Computed values

Q: What does r²SCAN+rVV10 give for ZrAs2Te (space group Pm) (remark: elastically unstable)?
A: The stiffness matrix element C46 is -1.3 GPa.

Q: What does r²SCAN+rVV10 give for Ti2SbTe2 (space group R-3m)?
A: The stiffness matrix element C11 is 97.5 GPa, the stiffness matrix element C12 is 24.6 GPa, the stiffness matrix element C13 is 23.2 GPa, the stiffness matrix element C33 is 51.2 GPa, the stiffness matrix element C44 is 18.4 GPa and the stiffness matrix element C14 is -7.1 GPa.

Q: What does DFT (r2SCAN) give for Ba2ZnGe3 (space group P63/mmc)?
A: The stiffness matrix element C11 is 87.1 GPa, the stiffness matrix element C12 is 29.0 GPa, the stiffness matrix element C13 is 29.1 GPa, the stiffness matrix element C33 is 74.8 GPa and the stiffness matrix element C44 is 36.0 GPa.

Q: What does r²SCAN+U give for MnInF4 (space group P-1)?
A: The stiffness matrix element C24 is -0.2 GPa, the stiffness matrix element C25 is -8.5 GPa, the stiffness matrix element C26 is -1.2 GPa, the stiffness matrix element C34 is -24.0 GPa, the stiffness matrix element C35 is 13.4 GPa and the stiffness matrix element C36 is 5.8 GPa.

Q: What does r²SCAN+U give for CaMnF6 (space group R-3)?
A: The stiffness matrix element C11 is 34.1 GPa, the stiffness matrix element C12 is -8.5 GPa, the stiffness matrix element C13 is 15.1 GPa, the stiffness matrix element C33 is 53.9 GPa, the stiffness matrix element C44 is 34.6 GPa and the stiffness matrix element C14 is -16.6 GPa.

Q: What does DFT (r2SCAN) give for Y2Ir3ZnGe4 (space group P-4m2)?
A: The stiffness matrix element C11 is 193 GPa, the stiffness matrix element C12 is 106 GPa, the stiffness matrix element C13 is 133 GPa, the stiffness matrix element C33 is 224 GPa, the stiffness matrix element C44 is 35.4 GPa and the stiffness matrix element C66 is 17.7 GPa.

Task: estimate the DFT (r2SCAN) result for La2Ni2Ir (space group Immm).
Answer: stiffness matrix element C44 2.2 GPa, stiffness matrix element C55 6.1 GPa and stiffness matrix element C66 46.8 GPa

Q: What does DFT (r2SCAN) give for Sr2InNbO6 (space group C2/m)?
A: The stiffness matrix element C11 is 273 GPa, the stiffness matrix element C12 is 89.6 GPa, the stiffness matrix element C13 is 116 GPa, the stiffness matrix element C22 is 264 GPa, the stiffness matrix element C23 is 109 GPa and the stiffness matrix element C33 is 273 GPa.